Computed values

With PET-MAD-S 1.6 (machine-learned potential), we obtain for tetragonal ordered CdSe<sub>0.5</sub>Te<sub>0.5</sub> (P-4m2) a conventional cell volume of 128.0 Å³ and a number of atoms in the cell of 4.
Calculations on tetragonal NiZrP<sub>2</sub> (P4/nmm) with r2SCAN meta-GGA yield a conventional cell volume (8 atoms) of 115.8 Å³.
Calculations on CeS (Fm-3m) with PBE+D3 yield a conventional cell volume (8 atoms) of 177.3 Å³.
Calculations on rhombohedral Sr<sub>3</sub>SnS<sub>4</sub> (R3m) with r2SCAN+rVV10 yield a conventional cell volume (hexagonal axes) of 648.0 Å³ and a number of formula units Z of 3.
Calculations on FeAl (Pm-3m) with DFT (PBE) yield a conventional cell volume of 23.70 Å³ and a number of formula units Z of 1.
Calculations on orthorhombic BaTiS<sub>3</sub> (Amm2) with DFT-LDA yield a conventional cell volume of 210.8 Å³, a number of formula units Z of 2 and a volume per atom of 21.08 Å³.
Calculations on tetragonal ScIrCoB<sub>2</sub> (I-4m2) with r2SCAN+rVV10 yield a conventional cell volume of 111.6 Å³ and a number of formula units Z of 2.
Calculations on tetragonal HfNbSi (I4/mmm) with r2SCAN meta-GGA yield a conventional cell volume (12 atoms) of 212.5 Å³.
With r2SCAN meta-GGA, we obtain for triclinic GaAsO<sub>4</sub>·H<sub>2</sub>O (P-1) a conventional cell volume of 172.3 Å³ and a number of atoms in the cell of 18.
Calculations on monoclinic In<sub>3</sub>Se<sub>2</sub>S (Cm) with PBE+D3(BJ) yield a conventional cell volume of 679.2 Å³ and a number of atoms in the cell of 24.
With r2SCAN meta-GGA, we obtain for monoclinic Sc<sub>5</sub>HfN<sub>4</sub> (C2/m) a conventional cell volume of 279.6 Å³ and a number of formula units Z of 2.
With r2SCAN+rVV10, we obtain for monoclinic In<sub>2</sub>Se<sub>3</sub> (Cc) a conventional cell volume (Z = 4) of 581.8 Å³.
With DFT (PBEsol), we obtain for D022 CrNi<sub>3</sub> (remark: not the ground state) a conventional cell volume (8 atoms) of 84.20 Å³.
With DFT (PBE), we obtain for hexagonal Sc<sub>4</sub>CrB<sub>3</sub> (P6<sub>3</sub>/mmc) a conventional cell volume of 267.5 Å³ and a number of formula units Z of 2.
With PET-OMat-S (machine-learned potential), we obtain for trigonal ZrCr<sub>3</sub>Al<sub>2</sub>C<sub>2</sub> (P3m1) a conventional cell volume of 101.0 Å³ and a number of atoms in the cell of 8.
With r2SCAN+D3(BJ), we obtain for W3Mo2Ru5 (P4/mmm) a conventional cell volume of 145.0 Å³ and a number of atoms in the cell of 10.
With DFT (PBEsol), we obtain for orthorhombic Rb<sub>4</sub>AuI<sub>3</sub> (Cmmm) a conventional cell volume (16 atoms) of 747.4 Å³ and a volume per atom of 46.71 Å³.
Calculations on trigonal Ag<sub>2</sub>Ga<sub>7</sub> (P-31m) with r2SCAN meta-GGA yield a conventional cell volume of 156.9 Å³ and a number of atoms in the cell of 9.
With DFT (PBEsol), we obtain for tetragonal Zr<sub>4</sub>MoGe<sub>3</sub> (I4/mcm) a conventional cell volume (Z = 4) of 575.9 Å³.
With r2SCAN meta-GGA, we obtain for orthorhombic Sc<sub>23</sub>GaAl<sub>40</sub>O<sub>96</sub> (C222) a conventional cell volume of 3174 Å³ and a number of formula units Z of 2.
With DFT (PBEsol), we obtain for tetragonal MgZrPd<sub>2</sub> (P4/mmm) a conventional cell volume of 68.12 Å³ and a number of formula units Z of 1.
Calculations on tetragonal TaNb<sub>3</sub>Pd<sub>4</sub> (I4/mmm) with HSE06 hybrid DFT yield a conventional cell volume of 255.0 Å³, a number of formula units Z of 2 and a volume per atom of 15.94 Å³.
Calculations on CdZnAl2Ga2O8 (Imm2) with DFT-LDA yield a conventional cell volume of 286.6 Å³ and a number of formula units Z of 2.
With r2SCAN+D3(BJ), we obtain for monoclinic HfSe<sub>2</sub>IBr (C2) a conventional cell volume (20 atoms) of 603.4 Å³ and a volume per atom of 30.17 Å³.